Calculated properties

When Cs₂CeGe₃O₉ in P6₃/m is calculated with r²SCAN, the ΔE(VB1–VB2) is 0.00 eV.